First-principles data

Compound	Symmetry	Theory	Result
trigonal YHfIrO6	#163	r²SCAN shifted to the HSE06 gap	calculated absorption edge offset above E_g 0.02 eV; optical absorption edge at 10 μm⁻¹ (direct transitions only) 1.54 eV; theoretical maximum power conversion efficiency of a 0.5 μm thick solar cell from direct absorption 30.4 %
triclinic Ni2CoTi3(PO4)6	#1	r²SCAN+U shifted to the HSE06 gap	calculated absorption edge offset above E_g 0.21 eV; optical absorption edge at 10 μm⁻¹ (direct transitions only) 4.22 eV; α at 589 nm (direct transitions only) 0.00 per μm; theoretical maximum power conversion efficiency of a 0.5 μm thick solar cell from direct absorption 7.0 %
RuSbAs	Pmn21	r²SCAN shifted to the HSE06 gap	calculated absorption edge offset above E_g 0.55 eV; optical absorption edge at 10 μm⁻¹ (direct transitions only) 1.44 eV; α at 589 nm (direct transitions only) 23 per μm; theoretical maximum power conversion efficiency of a 0.5 μm thick solar cell from direct absorption 14.1 %
triclinic C20H8CoN6S8	#2	r²SCAN+rVV10 shifted to the HSE06 gap	calculated absorption edge offset above E_g 0.05 eV; optical absorption edge at 10 μm⁻¹ (direct transitions only) 1.26 eV; α at 589 nm (direct transitions only) 2.0 per μm